{"compound": "CuHf3V8O24", "space_group": "P-1", "method": "PBE0", "cell volume V (Z = 1) [Å³]": 483.1}
{"compound": "CaV₃O₈", "space_group": "P-1", "method": "r2SCAN+U", "cell volume V (Z = 4) [Å³]": 602.4}
{"compound": "Mg2Ir3Zn3", "space_group": "Amm2", "method": "GGA-PBEsol", "cell volume V (Z = 2) [Å³]": 235.5}
{"compound": "Ba₂RuSnO₆", "space_group": "P4/mmm", "method": "SevenNet-l3i5 (machine-learned potential)", "cell volume V [Å³]": 140.9, "number of atoms in the cell": 10, "volume per atom [Å³]": 14.09}
{"compound": "Y2Se2Te", "space_group": "Immm", "method": "r²SCAN", "cell volume V [Å³]": 322.2, "number of atoms in the cell": 10, "volume per atom [Å³]": 32.22}
{"compound": "Ba₂SrU₃N₈", "space_group": "R3m", "method": "r²SCAN", "cell volume V (hexagonal axes, Z = 3) [Å³]": 804.3, "volume per atom [Å³]": 19.15}
{"compound": "In₂SiGeO₆", "space_group": "P31m", "method": "WC", "cell volume V [Å³]": 143.0, "number of formula units Z": 1, "volume per atom [Å³]": 14.30}
{"compound": "SrAg", "space_group": "Cmcm", "method": "GGA-PBE", "cell volume V [Å³]": 258.0, "number of formula units Z": 4}
{"compound": "C4H11NO2Te", "space_group": "Pmn21", "method": "rVV10", "cell volume V (38 atoms) [Å³]": 348.4, "volume per atom [Å³]": 9.168}
{"compound": "ordered Cd₀.₂₅Mg₀.₇₅S", "space_group": "Amm2", "method": "GGA-PBEsol", "cell volume V (16 atoms) [Å³]": 386.0}
{"compound": "LuSi2TaO8", "space_group": "I-4", "method": "GGA-PBE", "cell volume V (Z = 2) [Å³]": 238.6}
{"compound": "BaZnOTe", "space_group": "P6₃mc", "method": "MACE-MPA-0+D3(BJ) (machine-learned potential)", "cell volume V [Å³]": 203.3, "number of formula units Z": 2}
{"compound": "Lu₃O₃(OH)Se", "space_group": "R-3m", "method": "optB86b-vdW", "cell volume V (hexagonal axes) [Å³]": 750.1, "number of formula units Z": 6}
{"compound": "MgIrLi₂", "space_group": "P4/mmm", "method": "r²SCAN", "cell volume V (4 atoms) [Å³]": 59.25}
{"compound": "RuGe₄", "space_group": "P3₁21", "method": "GGA-PBEsol", "cell volume V (15 atoms) [Å³]": 256.5}
{"compound": "ScMoO₄", "space_group": "C2/m", "method": "r²SCAN", "cell volume V [Å³]": 275.3, "number of atoms in the cell": 24}
{"compound": "Tb₂MgS₄", "space_group": "Fd-3m", "method": "r²SCAN", "cell volume V (56 atoms) [Å³]": 1395, "volume per atom [Å³]": 24.91}
{"compound": "Nb₂Sb₄O₁₁", "space_group": "P-1", "method": "r²SCAN", "cell volume V (Z = 2) [Å³]": 507.3, "volume per atom [Å³]": 14.92}
{"compound": "Li2TaNbO6", "space_group": "P4/mmm", "method": "GGA-PBEsol", "cell volume V [Å³]": 121.2, "number of atoms in the cell": 10}
{"compound": "Mn₃Ta₂O₈", "space_group": "I4₁/a", "method": "vdW-DF3-opt2", "cell volume V (104 atoms) [Å³]": 1233}
{"compound": "Co₃CuAl₂", "space_group": "P3m1", "method": "MACE-MPA-0 (machine-learned potential)", "cell volume V [Å³]": 72.14, "number of formula units Z": 1}
{"compound": "Y₄SnSiS₂", "space_group": "I-4m2", "method": "vdW-DF2", "cell volume V [Å³]": 419.3, "number of formula units Z": 2, "volume per atom [Å³]": 26.21}
{"compound": "CaCuF₄", "space_group": "I4/mcm", "method": "r2SCAN+U+rVV10", "cell volume V (Z = 4) [Å³]": 294.5, "volume per atom [Å³]": 12.27}
{"compound": "manganese phosphorus triselenide (MnPSe₃)", "space_group": "R-3", "method": "LDA", "remark": "not the ground state", "cell volume V (hexagonal axes) [Å³]": 637.5, "number of formula units Z": 6, "volume per atom [Å³]": 21.25}